Simulation summary

When LaIr3B (Cm, #8) is calculated with RPBE, the adsorption energy of atomic nitrogen at the GGA-RPBE level is -0.72 eV.